r2SCAN + spin-orbit coupling gives anatase TiO2 (I41/amd) a valence spin splitting of 0.00 meV, a valence spin splitting coefficient α of 0.00 eV Å, a conduction spin splitting of 0.00 meV and a conduction spin splitting coefficient α of 0.00 eV Å.
r2SCAN + spin-orbit coupling predicts that lanthanum tungsten oxide (La6WO12) (R-3) has a valence spin splitting of 0.00 meV, a valence spin splitting coefficient α of 0.00 eV Å, a conduction spin splitting of 0.00 meV and a conduction spin splitting coefficient α of 0.00 eV Å.
r2SCAN + spin-orbit coupling predicts that rubidium thallium vanadium selenide (Rb2TlVSe4) (I-42m) has a valence spin splitting of 12 meV, a valence spin splitting coefficient α of 0.10 eV Å and a conduction spin splitting of 0.00 meV.
r2SCAN + spin-orbit coupling predicts that Li2ZnGeBr6 (P1) has a valence spin splitting of 26 meV and a conduction spin splitting of 31 meV.